Computed values

At the PBEsol+DMFT level, monoclinic NbS2Se2W (No. 12) shows a largest lasting moment of a d shell in the paramagnet of 0.155 μB, a largest instantaneous moment of a d shell of 1.692 μB and a mass enhancement of the quasiparticles of 1.062.

At the PBEsol+DMFT level, Rh6CuNiAl4 (I4/mmm) (-2.4% biaxial strain in the (001) plane) shows a largest lasting moment of a d shell in the paramagnet of 0.727 μB and a largest instantaneous moment of a d shell of 1.147 μB.